Computed values

r²SCAN+rVV10 gives CsLiLa2Th5Sb8 [P3m1] a mean surface energy of the equilibrium shape of 0.49 J/m², a share of the equilibrium shape on its main form of face of 66 %, a flatness of the equilibrium shape of 3.77, an elongation of the equilibrium shape of 1, a sphericity of the equilibrium shape of 0.67 and a formation energy of a 5 nm particle of -0.929 eV per atom.

DFT-r2SCAN predicts that As2 Ni1 O4 [No. 135] has a mean surface energy of the equilibrium shape of 0.44 J/m², a share of the equilibrium shape on its main form of face of 52 %, a flatness of the equilibrium shape of 1, an elongation of the equilibrium shape of 1.85, a sphericity of the equilibrium shape of 0.86 and a formation energy of a 5 nm particle of -1.220 eV per atom.